DFT results

1. Ga$_{6}$AlPSb$_{6}$ in Imm2, no. 44: optPBE-vdW (remark: doubtful: it includes the strain energy of another functional's geometry) ΔE$_{f}$ -0.19 eV atom⁻¹
2. α-CoI$_{2}$ in P-3m1, no. 164: optB86b-vdW ΔE$_{f}$ -0.01 eV atom⁻¹ [experiment: formation enthalpy -86 kJ/mol (298 K)]
3. ZrCoZn$_{2}$ in Pmmn, no. 59: r2SCAN ΔE$_{f}$ -0.22 eV atom⁻¹
4. TiSi$_{4}$C$_{5}$ in I-4m2, no. 119: PBEsol ΔE$_{f}$ -0.17 eV atom⁻¹